Q: What does DFT-r2SCAN give for Pd<sub>5</sub>TlSe (space group P4/mmm, no. 123)?
A: The cell volume (7 atoms) is 118.0 Å³.

Task: estimate the MACE-MPA-0 (machine-learned potential) result for PdV<sub>7</sub>Ge<sub>4</sub> (space group P-3m1, no. 164).
Answer: cell volume (Z = 1) 165.1 Å³ and volume per atom 13.76 Å³

Task: estimate the r²SCAN+D4 result for Ti3Te4 (space group P-3m1).
Answer: cell volume (Z = 1) 176.3 Å³

Q: What does DFT-PBEsol give for Ag<sub>2</sub>CaPbCl<sub>6</sub> (space group R3, no. 146)?
A: The cell volume (hexagonal axes) is 774.0 Å³ and the number of atoms in the cell is 30.